Simulation summary

compound & space group & method & unit cell volume [Å³] & number of atoms in the cell \\
\hline
scheelite SrWO4 & I4_1/a & LDA & 329.8 & 24 \\